## HfRuPtZn (#216)
r2SCAN results
reflectivity (450 nm): 42 %
reflectivity (550 nm): 44 %
reflectivity (633 nm): 51 %
reflectivity (650 nm): 54 %

## Rh2MoO6 (#136)
r2SCAN results
reflectivity (450 nm): 32 %
reflectivity (550 nm): 42 %
reflectivity (633 nm): 49 %
reflectivity (650 nm): 49 %

## CaGaGe (#44)
r2SCAN results
reflectivity (450 nm): 47 %
reflectivity (550 nm): 42 %
reflectivity (633 nm): 44 %
reflectivity (650 nm): 44 %

## MgNiGa2 (#63)
r2SCAN results
reflectivity (450 nm): 52 %
reflectivity (550 nm): 53 %
reflectivity (633 nm): 53 %
reflectivity (650 nm): 55 %

## Sc2ZrAu6 (#12)
r2SCAN results
reflectivity (450 nm): 46 %
reflectivity (550 nm): 48 %
reflectivity (633 nm): 49 %
reflectivity (650 nm): 49 %

## Ba2Pd6P3 (#189)
r2SCAN results
reflectivity (450 nm): 49 %
reflectivity (550 nm): 43 %
reflectivity (633 nm): 47 %
reflectivity (650 nm): 49 %

## Ba2Pt3InSn4 (#115)
r2SCAN results
reflectivity (450 nm): 43 %
reflectivity (550 nm): 53 %
reflectivity (633 nm): 59 %
reflectivity (650 nm): 58 %

## Tl2CdMoF6 (#225)
r2SCAN+U results
reflectivity (450 nm): 2 %
reflectivity (550 nm): 8 %
reflectivity (633 nm): 23 %
reflectivity (650 nm): 25 %

## Ca4Au3Sn (Pmm2)
r2SCAN results
reflectivity (450 nm): 47 %
reflectivity (550 nm): 48 %
reflectivity (633 nm): 53 %
reflectivity (650 nm): 53 %

## PrScGe (I4/mmm)
r2SCAN results
reflectivity (450 nm): 46 %
reflectivity (550 nm): 46 %
reflectivity (633 nm): 50 %
reflectivity (650 nm): 50 %

## Y3Ni2Si4 (#12)
r2SCAN results
reflectivity (450 nm): 44 %
reflectivity (550 nm): 45 %
reflectivity (633 nm): 48 %
reflectivity (650 nm): 48 %

## MgRhSn2 (#63)
r2SCAN results
reflectivity (450 nm): 50 %
reflectivity (550 nm): 53 %
reflectivity (633 nm): 55 %
reflectivity (650 nm): 55 %

## Pd8Si2Te (#12)
r2SCAN results
reflectivity (450 nm): 50 %
reflectivity (550 nm): 54 %
reflectivity (633 nm): 57 %
reflectivity (650 nm): 57 %

## Ti2NbSi6 (#21)
r2SCAN results
reflectivity (450 nm): 47 %
reflectivity (550 nm): 48 %
reflectivity (633 nm): 46 %
reflectivity (650 nm): 46 %

## Pd4Ag3Au (I4/mmm)
r2SCAN results
reflectivity (450 nm): 50 %
reflectivity (550 nm): 54 %
reflectivity (633 nm): 59 %
reflectivity (650 nm): 60 %

## Y2FeGaC (P4/mmm)
r2SCAN results
reflectivity (450 nm): 48 %
reflectivity (550 nm): 50 %
reflectivity (633 nm): 50 %
reflectivity (650 nm): 49 %

## Ba2PdAu4Ga3 (#115)
r2SCAN results
reflectivity (450 nm): 59 %
reflectivity (550 nm): 58 %
reflectivity (633 nm): 62 %
reflectivity (650 nm): 62 %

## Mg2Pd4Al3 (#12)
r2SCAN results
reflectivity (450 nm): 45 %
reflectivity (550 nm): 54 %
reflectivity (633 nm): 72 %
reflectivity (650 nm): 74 %

## Nb12InAl3 (#47)
r2SCAN results
reflectivity (450 nm): 56 %
reflectivity (550 nm): 58 %
reflectivity (633 nm): 60 %
reflectivity (650 nm): 60 %

## Pd8Cu2Ge (#12)
r2SCAN results
reflectivity (450 nm): 57 %
reflectivity (550 nm): 62 %
reflectivity (633 nm): 65 %
reflectivity (650 nm): 66 %

## Rh4SnSb3 (Pm)
r2SCAN results
reflectivity (450 nm): 46 %
reflectivity (550 nm): 51 %
reflectivity (633 nm): 53 %
reflectivity (650 nm): 53 %

## Ba6Ni25S27 (Pm-3m)
r2SCAN results
reflectivity (450 nm): 25 %
reflectivity (550 nm): 42 %
reflectivity (633 nm): 39 %
reflectivity (650 nm): 41 %

## Rh4CuGa5 (#123)
r2SCAN results
reflectivity (450 nm): 47 %
reflectivity (550 nm): 53 %
reflectivity (633 nm): 53 %
reflectivity (650 nm): 54 %

## Ca4YIn5 (#123)
r2SCAN results
reflectivity (450 nm): 59 %
reflectivity (550 nm): 62 %
reflectivity (633 nm): 60 %
reflectivity (650 nm): 59 %